Simulation summary

[GGA-PBE] TaVO₄ (No. 65): unit cell volume (12 atoms) = 135.4 Å³
[r²SCAN+U] Fe₁₂SiO₄(PO₄)₇ (No. 1): volume of the unit cell = 602.2 Å³, number of formula units Z = 1, volume per atom = 11.58 Å³